Simulation summary

Within r²SCAN, K2CdF6 (Fm-3m, cubic) is found to have a conventional cell volume of 564.2 Å³ and a number of atoms in the cell of 36.
Within HSE06, Ag2PbSnCl6 (R3, rhombohedral) is found to have a unit cell volume (hexagonal axes) of 872.1 Å³ and a number of atoms in the cell of 30.
Within PBEsol, In2AlSb3 (P3m1) is found to have a unit cell volume of 196.4 Å³ and a number of formula units Z of 1.
CuAgCdGeSe2Te2 (P1) was studied in PET-MAD-S 1.6 (machine-learned potential), where its unit cell volume equals 219.5 Å³ and its number of formula units Z equals 1.
Within r²SCAN, Ba3In2Ge2 (C2/m) is found to have a cell volume V (Z = 2) of 477.8 Å³.
Within r2SCAN+rVV10, SrCaLaIn5As6 (P3m1, trigonal) is found to have a unit cell volume of 389.6 Å³, a number of atoms in the cell of 14 and a volume per atom of 27.83 Å³.
Within BEEF-vdW, Ca3ZnSn2 (P4/mmm, tetragonal) is found to have a conventional cell volume of 168.6 Å³ and a number of formula units Z of 1.
α-oxygen (C2/m, monoclinic) was studied in LDA, where its volume of the unit cell (4 atoms) equals 57.50 Å³ and its volume per atom equals 14.37 Å³.
211 MAX phase Nb2AlC was studied in BLYP, where its cell volume V (8 atoms) equals 121.5 Å³ and its volume per atom equals 15.19 Å³.
Within r²SCAN, LaCo (Cmcm) is found to have a cell volume V of 201.3 Å³, a number of atoms in the cell of 8 and a volume per atom of 25.16 Å³.
elpasolite-type K2LiFeF6 was studied in r2SCAN+U, where its volume of the conventional unit cell (40 atoms) equals 509.6 Å³.
Within r²SCAN, Co4Al5Si (C2/m, monoclinic) is found to have a cell volume of 259.9 Å³ and a number of formula units Z of 2.
Within HSE06, TiSiO4 (F-43m) is found to have a cell volume (24 atoms) of 487.2 Å³.
Zr3S5Te (P3m1, trigonal) was studied in r2SCAN+D3(BJ), where its volume of the conventional unit cell equals 215.9 Å³, its number of atoms in the cell equals 9 and its volume per atom equals 23.98 Å³.
Within r²SCAN, Cs2Li2Hg3S5 (Cm, monoclinic) is found to have a conventional cell volume (24 atoms) of 643.0 Å³.
CdHg2S2Se (Cmc21, orthorhombic) was studied in GAM, where its volume of the unit cell equals 701.9 Å³, its number of atoms in the cell equals 24 and its volume per atom equals 29.25 Å³.
Within r2SCAN+rVV10, Y8Ge3CTe4 (R-3m, rhombohedral) is found to have a conventional cell volume (hexagonal axes) of 1253 Å³ and a number of atoms in the cell of 48.
Within r²SCAN, ScZr4Ru5 (P4/mmm, tetragonal) is found to have a unit-cell volume (Z = 1) of 171.6 Å³.
Rb2PdF3Cl (Amm2, orthorhombic) was studied in PET-MAD-S 1.6 (machine-learned potential), where its cell volume V (Z = 2) equals 311.0 Å³.
Within r2SCAN+rVV10, Cd5Al4S11 (C2, monoclinic) is found to have a cell volume of 920.4 Å³, a number of atoms in the cell of 40 and a volume per atom of 23.01 Å³.
LaCu2AsN (Cmcm, orthorhombic) was studied in r²SCAN, where its cell volume (Z = 4) equals 312.4 Å³ and its volume per atom equals 15.62 Å³.
TiP-type HfAs (P63/mmc) was studied in r²SCAN, where its unit cell volume (Z = 4) equals 157.4 Å³ and its volume per atom equals 19.68 Å³.
W2MoO9 (P4/mmm, tetragonal) was studied in RPBE, where its unit cell volume (Z = 1) equals 170.0 Å³ and its volume per atom equals 14.17 Å³.
Within r²SCAN, NaLaMgSb2 (P21/m, monoclinic) is found to have a unit-cell volume of 310.0 Å³ and a number of formula units Z of 2.